{"formula": "Tl2UPuO6", "sg": "No. 225", "xc": "r²SCAN", "magnetization M [Bohr magnetons per atom]": 0.4}
{"formula": "Ca2ZnHfS5", "sg": "No. 36", "xc": "r²SCAN", "calculated lowest direct bandgap including spin-orbit interaction [eV]": 1.51}
{"formula": "SrFeRuGe2", "sg": "No. 119", "xc": "r²SCAN", "number of electrons in occupied 4p states per Ge atom": 3.2, "centroid of the occupied Ge 4p PDOS (EF = 0) [eV]": -3.15}
{"formula": "K4PdAs2S8", "sg": "P-1", "xc": "r²SCAN with spin–orbit coupling", "electronic band gap at the r2SCAN+SOC level [eV]": 1.82}
{"formula": "Hf2MoO6", "sg": "No. 2", "xc": "r²SCAN+U shifted to the HSE06 gap", "calculated E_onset − Eg [eV]": 0.03, "η_max of an ideal 0.5 μm thick solar cell (direct transitions only) [%]": 21.0}
{"formula": "Rb3SmSc2Te6", "sg": "C2/m", "xc": "HSE", "remark": "4f levels left out", "calculated Eg (direct) [eV]": 2.43}
{"formula": "ZrTa2Ru3", "sg": "P4/mmm", "xc": "r²SCAN", "formation enthalpy [eV per atom]": -0.5}
{"formula": "ZrTiPd2Si2", "sg": "No. 160", "case": "+1.6% biaxial strain in the (11-20) plane", "xc": "r²SCAN+rVV10", "cell volume per atom [Å^3/atom]": 18}
{"formula": "Ru2NbAl", "sg": "Fm-3m", "case": "(100) surface, ending in half a plane of Ru over NbAl", "xc": "r²SCAN", "E_vac − EF [eV]": 3.6}
{"formula": "CsCu2VS4", "sg": "No. 40", "xc": "r²SCAN+rVV10", "magnetization M [Bohr magnetons per atom]": 0.0}
{"formula": "RbAg2HfBr8", "sg": "No. 2", "xc": "r²SCAN+rVV10", "electric field gradient (EFG) Vzz at hafnium nuclei [×10²¹ V/m²]": -4.26, "η of the EFG at Hf": 0.74, "Hf quadrupolar coupling magnitude [MHz]": 347, "frequency of the uppermost Hf NQR line [MHz]": 70.0}
{"formula": "CuGa2AsSe2", "sg": "I-4m2", "case": "F on Se's site, in the growth that favours it most", "xc": "r²SCAN with HSE06 band edges", "formation energy for EF in the middle of the band gap [eV]": 1.69}